First-principles data

| formula | space group | system | theory | result |
|---|---|---|---|---|
| scheelite SrWO4 | I41/a | at 600 K | DFT-r2SCAN | lattice contribution to the thermal conductivity parallel to a 1.7 W m-1 K-1; κ<sub>L</sub>,b 1.7 W m-1 K-1; c-axis phonon thermal conductivity k<sub>ph</sub> 1.7 W m-1 K-1 |
| CaHBr | P4/nmm | at 300 K | r2SCAN+rVV10 | κ<sub>L</sub> 4.2 W m-1 K-1; isotopically pure κ<sub>ph</sub> 4.2 W m-1 K-1; lattice thermal conductivity including grain-boundary scattering (100 nm grains) 3.2 W m-1 K-1; lattice thermal diffusivity α<sub>L</sub> 2.7 mm²/s; volumetric heat capacity at constant volume 1.54 MJ/(m³ K); C<sub>v</sub>-weighted anharmonic phonon linewidth as % of frequency 2.4 |